Calculated properties

intermetallic YHfAl (P4/nmm, tetragonal) | DFT (PBEsol) | density of electronic states g(E) within roughly 0.2 eV on either side of the Fermi level 1.049 states/eV per atom | G_VRH 29.06 GPa | Young's modulus (Voigt–Reuss–Hill average) 76.99 GPa | elastic constant C11 100.4 GPa | elastic constant C12 69.78 GPa | elastic constant C13 51.37 GPa
intermetallic CuRh5Al9 (R3, rhombohedral), at 9 GPa | MACE-MPA-0 (machine-learned potential) | volume per atom 14.8 Å³/atom
strontium nickel iridium oxide Sr3NiIrO6 (R-3c, rhombohedral) | r2SCAN+U | E above hull 10 meV atom⁻¹ | volumetric mass density 6.82 g/cm³ | formation enthalpy with spin-orbit coupling -2.244 eV/atom
theta-Al2O3 (C2/m), Ga on Al's site next to Ga on Al's site | r2SCAN meta-GGA (remark: some electrons of Ga_Al–Ga_Al(-2) may be the host's own; the host may rearrange around Ga_Al–Ga_Al(-2)) | transition level ε(0/2−) measured from the VBM 5.65 eV
Hf6Te2S (P-3m1, trigonal) | isotropic Eliashberg theory in r2SCAN | superconducting critical temperature T_c (isotropic Migdal–Eliashberg, r2SCAN) 0.0 K
MgSn2S2Se (Immm, orthorhombic), on the lattice of MgPb2S2Se | SevenNet-l3i5 (machine-learned potential) | lowest zone-center optical phonon frequency (negative if imaginary) -112.0 1/cm
barium titanium oxide Ba2Ti11O24 (P1, triclinic) | r2SCAN meta-GGA | E_f -3.34 eV/atom
Ga3Al3N4Sb2 (P3m1, trigonal) | MACE-MPA-0 (machine-learned potential) | lowest zone-center optical phonon frequency (negative if imaginary) 18.33 1/cm
titanium cobalt nitride Ti4CoN2 (Cmcm, orthorhombic) | r2SCAN meta-GGA | G-modulus 138 GPa | Young's modulus E 342 GPa | Poisson coefficient 0.24 | volumetric mass density 5.65 g/cm³ | modulus of hydrostatic compression 215 GPa | elastic anisotropy index Aᵁ 0.05
Be4PoTe3 (I-42m, tetragonal) | HSE06+D3 | E_f -0.36 eV/atom
AlTi3Mo2N3 (P4/mmm), (001) surface | r2SCAN meta-GGA | surface formation energy 1.56 J/m^2
hafnium titanium vanadium germanide HfTiV2Ge2 (I4mm, tetragonal) | DFT (PBEsol) | density of electronic states g(E) within roughly 0.4 eV on either side of the Fermi level 0.621 states/eV per atom
intermetallic MnCuCoAl (F-43m, cubic) | PBEsol+DMFT | calculated bandgap energy 0.00 eV
intermetallic BaAgGa6 (P4/mmm, tetragonal) | DFT (PBEsol) (remark: doubtful) | density of electronic states g(E) within roughly 0.2 eV on either side of the Fermi level 0.332 states/eV per atom
NaYOsH6 (F-43m) | HSE06+BSE | photon energy of the first optically allowed exciton resonance 3.821 eV | n(589 nm) with excitonic effects 2.440
RbSrCrO4 (P21/m) | r2SCAN+SOC | magnetic polarization J (spin only) 0.09 T
rubidium gold sulfide RbAuS (Cmcm, orthorhombic) | r2SCAN+rVV10 | rms atomic displacement of rubidium per Cartesian direction at 0 K 0.056 Å | rms atomic displacement of gold per Cartesian direction at 0 K 0.042 Å | rms atomic displacement of sulfur per Cartesian direction at 0 K 0.059 Å
strontium ruthenium rhodium boride SrRu2Rh2B4 (P-4, tetragonal), (1 1 0) slab | r2SCAN meta-GGA | work function 2.67 eV
sodium titanium sulfide Na2TiS3 (C2/m, monoclinic) | r2SCAN meta-GGA | valence-band separation E_v1 − E_v2 0.01 eV
strontium rhodium iridium boride SrRhIrB2 (I-4m2, tetragonal) | r2SCAN meta-GGA | electric field gradient V_zz at Sr -8.74 ×10²¹ V/m² | quadrupole asymmetry parameter for strontium 0.00 | absolute value of the nuclear quadrupole coupling constant of strontium 64.5 MHz | Sr NQR frequency ν_NQR (highest line) 10.7 MHz | electric field gradient V_zz at Rh 10.2 ×10²¹ V/m² | quadrupole asymmetry parameter for rhodium 0.00
NaLiSn2Te3 (R3m) | HSEsol | E_f -0.57 eV/atom
cesium lithium niobium telluride Cs2LiNbTe4 (Fddd, orthorhombic) | r2SCAN+rVV10 with independent particles and HSE06's gap, where absorption reaches 1 per μm | absorption onset (α = 1 μm⁻¹) 1.96 eV
B1 CaSe | r2SCAN+rVV10 | net spin moment 0.00 μB/atom
niobium silicide Nb2Si (P-62m, hexagonal) | r2SCAN meta-GGA | plasma energy ħω_p 2.90 eV | RMS Fermi velocity 2.27 ×10⁵ m/s | resistivity–mean free path product (ρλ) 15.1 ×10⁻¹⁶ Ω m² | minimum plasma frequency 2.36 eV | highest plasma frequency ω_p in any direction 3.76 eV | ρ × λ (best axis) 9.39 ×10⁻¹⁶ Ω m²